Calculations on the Zn$_{\mathrm{Al}}$–Zn$_{\mathrm{Al}}$ pair in alpha-aluminum(III) oxide (#167) with DFT-HSE06 (remark: another spin is within 0.1 eV) yield a defect magnetic moment μ in the q = +2 state of 4 Bohr magnetons and a defect magnetic moment μ in the q = +1 state of 3 Bohr magnetons.